First-principles data

When the vacancy-hafnium pair (V_Ga–Hf_In) in monoclinic ZnGaInO4 (P2/m, No. 10) (ordered alloy) is calculated with DFT-HSE06 (remark: Hf_In–v_Ga can rearrange into a lower defect; shallow levels aren't counted), the lowest stable charge is -2 e.
When the lithium-scandium pair (Li_i–Sc_Hf) in monoclinic HfO2 (P21/c, No. 14) is calculated with DFT-HSE06 (remark: some electrons of Sc_Hf–Li_i(-1) may be the host's own; shallow levels aren't counted), the lowest stable charge is -1 e.